Q: What does r2SCAN+SOC give for electrons in Ca4V2O9 [P-3c1] (remark: The electrons are so heavy that they may hop rather than move in bands, which the calculation assumes)?
A: The Seebeck coefficient at 300 K (doping 1e+18 per cm³) is -791 μV/K, the Seebeck coefficient at 300 K (doping 1e+19 per cm³) is -592 μV/K, the Seebeck coefficient at 300 K (doping 1e+20 per cm³) is -394 μV/K and the Seebeck coefficient at 300 K (doping 1e+21 per cm³) is -192 μV/K.

Q: What does HSE06+SOC give for electrons in Rb3(CO3)F [R-3c]?
A: The Seebeck coefficient at 300 K (doping 1e+18 per cm³) is -408 μV/K, the Seebeck coefficient at 300 K (doping 1e+19 per cm³) is -217 μV/K and the Seebeck coefficient at 300 K (doping 1e+20 per cm³) is -70 μV/K.